Calculated properties

Task: estimate the r2SCAN with hybrid band edges result for the Ca0.9Ta0.1O1.15–gallium nitride interface (remark: a learned potential made the glass; this method failed a lab check: barrier for electrons).
Answer: electron barrier 1.524 eV

Q: What does r2SCAN+rVV10 give for Y5GaS9 [P-1]?
A: The energy above hull is 30 meV/atom, the cohesive energy is 5.63 eV/atom and the density is 3.52 g/cm³.

Task: estimate the DFT (r2SCAN) result for ErAuAl4Si2 [R-3m].
Answer: mean energy of a set of vacancies 1.44 eV

Q: What does r2SCAN with HSE06 band edges give for the 4H-SiC(0001)–YNi5 interface (remark: this method failed its lab check)?
A: The electron barrier is 1.51 eV and the hole barrier is 1.63 eV.

Q: What does r2SCAN+U give for Fe2VO4 [Imma]?
A: The energy of formation is -1.87 eV/atom.

Q: What does r2SCAN+rVV10 with HSE06 band edges give for the fcc copper(100)/antifluorite potassium sulfide (110) interface, coincidence cell 3 (remark: this method failed a lab check: a barrier's change between two metals on one substrate)?
A: The electron barrier is 0.665 eV and the hole barrier is 2.69 eV.

Task: estimate the DFT (r2SCAN) result for BaAu3Al2 [Cmcm].
Answer: quadrupole coupling size (Al) 3.41 MHz and highest NQR line (Al) 0.951 MHz

Q: What does DFT (r2SCAN) give for Ta2Nb3Ru [Cmmm]?
A: The volume is 17.2 Å³/atom.

Task: estimate the DFT (r2SCAN) result for a (100)-oriented surface of Sr4Ca5 [I4/mmm] (Sr2Ca-terminated, with 2 Ca beneath).
Answer: work function 2.64 eV

Q: What does hybrid DFT (HSE06) give for Hf2ZrCo3Ni3Ga3 [Imm2] (remark: doubtful: it includes the strain energy of another functional's geometry)?
A: The energy of formation is -0.64 eV/atom.

Task: estimate the DFT (r2SCAN) result for CeEr3S6 [P21/m] (at 300 K).
Answer: lattice thermal conductivity (a) 2.5 W/(m K), lattice thermal conductivity (b) 4.4 W/(m K) and lattice thermal conductivity (c) 3.3 W/(m K)

Q: What does DFT (PBEsol) give for MnFeCoSi [F-43m] (remark: without LO-TO splitting)?
A: The top optical phonon is 336 cm-1.